Calculated properties

HSE06 predicts that Al₃V₃Si₂B₂O₁₆ (P1) has a Young's modulus calculated with HSE06 of 348 GPa, a HSE06 shear modulus G of 138 GPa and a B of 241 GPa.

HSE06 predicts that Zn₂Cr₃O₈ (P6₃mc) has a Young's modulus calculated with HSE06 of 179 GPa, a modulus of rigidity of 68 GPa, a B of 170 GPa and a longitudinal sound velocity of 7.14 km s⁻¹.

HSE06 predicts that Ba₂AgO₃ (Immm) has a Young's modulus calculated with HSE06 of 102 GPa, a modulus of rigidity of 39 GPa, a B of 84 GPa, a modulus of rigidity for the most compliant shear plane and direction of 27.7 GPa and a fraction of the volume contraction along the least compressible direction of 20.9 %.